{"compound": "LaOs4B4", "space_group": "P42/n", "system": "(110) surface, ending in half a plane of La over B", "method": "r2SCAN", "half the trace of the surface stress tensor (tensile positive) [N/m]": 0.5}
{"compound": "Mg8Ga(110) slab", "space_group": "I4/mmm", "system": "outermost layer 3 Mg, subsurface Mg2Ga", "method": "r2SCAN", "half the trace of the surface stress tensor (tensile positive) [N/m]": 0.6}
{"compound": "Ca2PtZn6", "space_group": "P-3m1", "system": "(10-10) surface, ending in CaZn over 2 Zn", "method": "r2SCAN", "half the trace of the surface stress tensor (tensile positive) [N/m]": 0.5}
{"compound": "Cu2HgSiSe2S2", "space_group": "C2", "system": "(100) surface, ending in half a plane of Cu over Se", "method": "r2SCAN", "half the trace of the surface stress tensor (tensile positive) [N/m]": 0.1}
{"compound": "A15 Ta3Sn(110) slab", "system": "outermost layer a half-occupied layer of Sn, subsurface Ta", "method": "r2SCAN", "half the trace of the surface stress tensor (tensile positive) [N/m]": 3.4}
{"compound": "SrCa2In2Ge", "space_group": "Cmcm", "system": "(001) surface, ending in In over Ca", "method": "r2SCAN", "half the trace of the surface stress tensor (tensile positive) [N/m]": 0.0}
{"compound": "Hg2SnS2Br2(100) slab", "space_group": "P21/c", "system": "outermost layer Br, subsurface Hg", "method": "r2SCAN+rVV10", "half the trace of the surface stress tensor (tensile positive) [N/m]": 0.4}
{"compound": "CaMg4Si3(102) slab", "space_group": "P4/mmm", "system": "outermost layer Mg, subsurface Si", "method": "r2SCAN", "half the trace of the surface stress tensor (tensile positive) [N/m]": 1.2}
{"compound": "La3Rh4Ga2Si2(100) slab", "space_group": "Immm", "system": "outermost layer La3Rh4Ga2Si2, subsurface La3Rh4Ga2Si2", "method": "r2SCAN", "half the trace of the surface stress tensor (tensile positive) [N/m]": 1.3}
{"compound": "LaNiPdSi2", "space_group": "I-4m2", "system": "(001) surface, ending in half a plane of La over Si", "method": "r2SCAN", "half the trace of the surface stress tensor (tensile positive) [N/m]": 1.4}
{"compound": "Ga2SnTe(101) slab", "space_group": "I-42d", "system": "outermost layer a half-occupied layer of Ga, subsurface Te", "method": "r2SCAN+rVV10", "half the trace of the surface stress tensor (tensile positive) [N/m]": 1.4}
{"compound": "Y2NiIr4Si3(112) slab", "space_group": "P-4m2", "system": "outermost layer IrSi, subsurface Y2NiIr2Si", "method": "r2SCAN", "half the trace of the surface stress tensor (tensile positive) [N/m]": 2.9}
{"compound": "inverse perovskite Ca3PbO(100) slab", "system": "outermost layer a half-occupied layer of Ca2O, subsurface CaPb", "method": "r2SCAN", "remark": "The ionisation energy lies outside the usual range, so it may be wrong", "half the trace of the surface stress tensor (tensile positive) [N/m]": 0.4}
{"compound": "LaZnSn", "space_group": "P63/mmc", "system": "(10-10) surface, ending in 0.5 La (out of 2 La) over Zn (out of ZnSn), Sn (out of ZnSn), 1.5 La (out of 2 La) and ZnSn", "method": "r2SCAN", "half the trace of the surface stress tensor (tensile positive) [N/m]": 0.8}
{"compound": "YAu2Si2(001) slab", "space_group": "I4/mmm", "system": "outermost layer a half-occupied layer of Au, subsurface Si", "method": "r2SCAN", "half the trace of the surface stress tensor (tensile positive) [N/m]": 0.7}
{"compound": "ScSbTe3(001) slab", "space_group": "Pnma", "system": "outermost layer Te, subsurface Sb", "method": "r2SCAN+rVV10", "half the trace of the surface stress tensor (tensile positive) [N/m]": 0.3}
{"compound": "SrCu(OH)4·H2O(100) slab", "space_group": "P2/c", "system": "outermost layer a half-occupied layer of O, subsurface H and H", "method": "r2SCAN", "half the trace of the surface stress tensor (tensile positive) [N/m]": 0.2}
{"compound": "Sc2RuAg3(100) slab", "space_group": "P4/mmm", "system": "outermost layer a half-occupied layer of RuAg2, subsurface Sc2Ag", "method": "r2SCAN", "half the trace of the surface stress tensor (tensile positive) [N/m]": 1.4}
{"compound": "Nb5Se4", "space_group": "I4/m", "system": "(310) surface, ending in Se over Nb, Se and Nb", "method": "r2SCAN", "half the trace of the surface stress tensor (tensile positive) [N/m]": 0.2}
{"compound": "YNiGe", "space_group": "Pnma", "system": "(101) surface, ending in Y2NiGe over NiGe", "method": "r2SCAN", "half the trace of the surface stress tensor (tensile positive) [N/m]": 1.2}
{"compound": "CaY5Se6(001) slab", "space_group": "C2/m", "system": "outermost layer a half-occupied layer of CaY2, subsurface 3 Se", "method": "r2SCAN", "half the trace of the surface stress tensor (tensile positive) [N/m]": 0.2}
{"compound": "Zr2Zn(103) slab", "space_group": "I4/mmm", "system": "outermost layer Zr2Zn, subsurface Zr2Zn", "method": "r2SCAN", "half the trace of the surface stress tensor (tensile positive) [N/m]": 1.8}
{"compound": "LaAg2(001) slab", "space_group": "Imma", "system": "outermost layer La, subsurface 2 Ag", "method": "r2SCAN", "half the trace of the surface stress tensor (tensile positive) [N/m]": 0.5}
{"compound": "ErCo2Si2(101) slab", "space_group": "I4/mmm", "system": "outermost layer a half-occupied layer of Er, subsurface Co", "method": "r2SCAN", "half the trace of the surface stress tensor (tensile positive) [N/m]": 0.4}